formula; symmetry; system; functional; remark; result
Y₂S; P4/nmm; -; r2SCAN+rVV10; -; "log-log slope of magnetic moment versus volume -0.54; inverse volume compressibility 69.3 GPa"
Mg₄ZnSe₅; R3m; at 6 GPa; mBEEF; -; V/N 23.3 Å^3/atom
Ti5Sb3P; P63/mcm; -; r2SCAN meta-GGA; -; ρ × λ (worst axis) 21.1 ×10⁻¹⁶ Ω m²
La2CoTiS5; P21/m; -; r2SCAN+rVV10; -; calculated band gap 0.33 eV
CaFeIrP₂; I-4m2; -; r2SCAN meta-GGA; -; net magnetization 0.00 μB per atom
La3Zn2Ga9; Immm; -; r2SCAN meta-GGA; -; "4s orbital population per Ga atom (occupied states) 1.1; gallium 4s band centre (filled states only, Fermi level at zero) -6.49 eV; 4p orbital population per Ga atom (occupied states) 2.1; gallium 4p band centre (filled states only, Fermi level at zero) -3.22 eV"
Au₃Bi; R-3m; -; r2SCAN meta-GGA; -; "colour parameter L* 82; colour parameter a* 1; CIELAB b* (+ yellow, − blue) 4; CIELAB chroma 4"
BaMgPF; P4/nmm; holes; r2SCAN + SOC; -; "maximum S²σ/τ at 300 K 21 ×10¹⁰ W/(m K² s); maximum S²σ/τ at 600 K 44 ×10¹⁰ W/(m K² s); maximum S²σ/τ at 900 K 68 ×10¹⁰ W/(m K² s)"
Ba₂Mg₂Al; C2/m; -; PET-OMat-S (machine-learned potential); -; ω_max(Γ) of the simulation cell 255.1 cm⁻¹
Cs₄FeSbCl₁₂; P4/mmm; -; r2SCAN+U+rVV10; -; "rigidity modulus 8.3 GPa; E-modulus 20.9 GPa; negative ratio of transverse to axial strain 0.26; mass per unit volume 3.54 g/cm^3; inverse volume compressibility 14.7 GPa; A^U 0.35"
Sr₂Fe₂OS₂F₂; I4/mmm; -; GW (G0W0 from r2SCAN); -; "calculated direct gap E_g^dir 1.42 eV; calculated E_g (with SOC) 1.41 eV; quasiparticle weight at the valence band maximum 0.62; quasiparticle renormalization factor Z at the CBM 0.66"
NiPt; P1; -; r2SCAN meta-GGA; metallic, and in good metals electrons carry most of the heat; "ratio of bulk modulus to shear modulus 2.65; speed of sound (longitudinal) 4.56 km/s; transverse speed of sound 2.29 km/s; Debye characteristic temperature 322 K; minimum phonon thermal conductivity 0.91 W/(m K)"
MoNi₂Pt; Pnma; -; r2SCAN meta-GGA; -; ρ × λ (worst axis) 34.3 ×10⁻¹⁶ Ω m²
Ta2MoGa; P4/mmm; -; WC; doubtful; Fermi-surface average of v_F 3.740 10⁵ m/s
Sc₂AsS; P6₃/mmc; -; r2SCAN meta-GGA; -; "absorption cross section per unit volume of a small sphere in water from 400 to 700 nm 14 μm²/μm³; absorption cross section per unit volume of a small sphere in water from 700 to 1350 nm 14 μm²/μm³"
IrInGe; Pnma; -; r2SCAN meta-GGA; -; "colour parameter L* 75; colour parameter a* -2; CIELAB b* (+ yellow, − blue) 2; CIELAB chroma 3"